Formula  Symmetry  Case  Theory  Effective volume of one added magnesium atom [Å^3]  Change in total cell magnetisation on addition of one magnesium atom [μ_B]
Ba₂NiUO₆ (barium nickel uranium oxide)  Fm3̄m, cubic  Mgᵢ defect  r2SCAN+U  22.4  0.00